hexagonal CaPt$_2$Cu$_3$ (space group P6/mmm)
functional: r2SCAN
conventional cell volume: 96.24 Å³
number of atoms in the cell: 6
volume per atom: 16.04 Å³

tetragonal TiNbAl$_2$ (space group P4/mmm)
functional: r2SCAN+rVV10
conventional cell volume: 64.76 Å³
number of formula units Z: 1

cubic ScAgCuGa (space group F$\bar{4}$3m)
functional: PBEsol
conventional cell volume (Z = 4): 251.6 Å³

sodalite-type Cd$_4$Al$_6$O$_{12}$Te
functional: r2SCAN
conventional cell volume: 723.6 Å³
number of atoms in the cell: 46

tetragonal LaOs$_2$Al$_2$B (space group P4/mmm)
functional: MS-PBEl
conventional cell volume: 100.6 Å³
number of atoms in the cell: 6

tetragonal GeTa$_2$O$_7$ (space group P4$_2$/mmc)
functional: r2SCAN+rVV10
conventional cell volume (20 atoms): 251.0 Å³
volume per atom: 12.55 Å³

Sb2SSe2 (space group C2/m)
functional: r2SCAN+D3(BJ)
conventional cell volume (10 atoms): 261.0 Å³
volume per atom: 26.10 Å³

monoclinic HfS$_2$ (space group P2$_1$/c)
functional: PET-OMAD-S (machine-learned potential)
conventional cell volume (Z = 4): 232.6 Å³
volume per atom: 19.38 Å³

monoclinic Y$_2$Ni$_2$Ga$_3$ (space group C2/m)
functional: r2SCAN
conventional cell volume (14 atoms): 244.6 Å³
volume per atom: 17.47 Å³

monoclinic W$_2$O$_2$BrCl$_3$ (space group Cm)
functional: r2SCAN+rVV10
conventional cell volume: 312.3 Å³
number of atoms in the cell: 16

orthorhombic In$_4$Se$_3$ (space group Pnnm)
functional: SevenNet-0 (machine-learned potential)
remark: doubtful: it relaxed to a cell whose proportions differ from the given one's by over 8%
conventional cell volume (Z = 4): 824.6 Å³

GaZrO4 (space group P21/c)
functional: r2SCAN
conventional cell volume: 573.6 Å³
number of formula units Z: 8

monoclinic Zr$_2$Ti$_2$Si$_3$Ge (space group Pm)
functional: MACE-MPA-0 (machine-learned potential)
conventional cell volume (8 atoms): 131.8 Å³

tetragonal Ti$_4$RuRh (space group P4/mmm)
functional: PBEsol
conventional cell volume: 88.77 Å³
number of formula units Z: 1
volume per atom: 14.80 Å³

tetragonal MgMnGe (space group P4/nmm)
functional: PBE
conventional cell volume: 98.19 Å³
number of atoms in the cell: 6
volume per atom: 16.37 Å³

U2Tc (space group Cmmm)
functional: r2SCAN+rVV10
conventional cell volume: 221.6 Å³
number of formula units Z: 4
volume per atom: 18.47 Å³